Aurivillius-phase Bi2W2O9 (No. 60), evaluated at temperature T = 300 K by r²SCAN -> phonon frequency below which 50% of the heat is carried 85 cm-1, phonon frequency below which 90% of the heat is carried 394 cm-1
Cs2CoFeS4 (No. 70), evaluated at temperature T = 300 K by r²SCAN+rVV10 (remark: These force constants put the top of the spectrum at 387 cm⁻¹, where frozen waves give 444, so the fit is doubtful) -> phonon frequency below which 50% of the heat is carried 39 cm-1, phonon frequency below which 90% of the heat is carried 170 cm-1